Simulation summary

Crystal  Symmetry  Functional  ω_p [eV]  rms band velocity at the Fermi level [×10⁵ m/s]  Interconnect figure of merit ρλ [×10⁻¹⁶ Ω m²]  ω_p,min [eV]  Highest plasma frequency ω_p in any direction [eV]  Resistivity–mean free path product along the best axis [×10⁻¹⁶ Ω m²]
orthorhombic CrFeAlB₂  Amm2  DFT-r2SCAN  1.30  2.11  70.3  1.19  1.42  63.1